| Compound | Space group | Method | Result |
|---|---|---|---|
| cubic perovskite LaMnO₃ | - | PBE | unit cell volume (Z = 1) 59.44 Å³ |
| C3 Fe17 Gd2 | R3̄m | r2SCAN | cell volume (hexagonal axes) 829.6 Å³; number of atoms in the cell 66 |
| HfSiO4 | R-3m | MACE-MPA-0 (machine-learned potential) | unit cell volume (hexagonal axes, 18 atoms) 169.3 Å³ |
| B1 Na3 S2 Se1 | C2/c | PET-OMat-S (machine-learned potential) | conventional cell volume (28 atoms) 632.9 Å³ |